formula & space group & theory & result \\
\hline
BaGaSi & P-6m2 & optB88-vdW & volume of the conventional unit cell 80.53 Å³; number of atoms in the cell 3 \\
KInO$_2$ & No. 194 & HSE & unit cell volume 115.8 Å³; number of formula units Z 2 \\
ScGe & No. 63 & WC & unit cell volume 149.2 Å³; number of formula units Z 4; volume per atom 18.65 Å³ \\
Sr3AlHO4 & I4/mcm & r²SCAN & conventional cell volume (Z = 4) 507.2 Å³ \\
K$_2$Ga$_2$O$_2$TeS & No. 25 & GGA-PBEsol & cell volume V (Z = 1) 182.0 Å³ \\
Ti$_3$Fe$_9$Si$_4$ & No. 221 & r²SCAN & cell volume V 177.3 Å³; number of formula units Z 1; volume per atom 11.08 Å³ \\
BaNiIn & No. 194 & MACE-MPA-0 (machine-learned potential) & unit-cell volume (6 atoms) 176.6 Å³ \\
C & Fd-3m & revPBE & cell volume 45.68 Å³; number of atoms in the cell 8 \\